Compound; Symmetry; System; Theory; Remark; Magnetic moment [μ_B/atom]
Zn4TaTi; #216; -; r2SCAN meta-GGA; -; 0.0
Fe3GaBa2O8; #143; -; revTPSS; "not the ground state; doubtful: the run may have ended in a false, metastable or unconverged electronic or spin state"; 0.8
monoclinic Gd2O3; C2/m; -; r2SCAN meta-GGA; the magnetic order is undecided; 0.0
Ni4Nd3Si4; #71; -; r2SCAN meta-GGA; 4f moments left out; 0.0
beta-USi2; -; (10-10)-plane biaxial strain: +3%; MS-B86bl; -; 0.6
RhCuCa2O6; #14; -; r2SCAN meta-GGA; -; 0.4
Pd5MgP4; #58; -; r2SCAN+rVV10; -; 0.0
SnRuLi2O6 (100); #34; d_slab = 4.9 Å; vdW-DF; -; 0.0
ZrY2Sr6N6; #162; -; r2SCAN meta-GGA; -; 0.0
Ta2Zr3C5; -; (100) film, film thickness ~14 Å, {211}-oriented with respect to the parent cubic axes, Cr in place of the outermost Ta; HSE06 hybrid DFT; -; 0.2
Cu3BaO4; #123; -; r2SCAN+U; the magnetic order is undecided; 0.0
VTi3Sr4O12; #139; -; r2SCAN+U; -; 0.0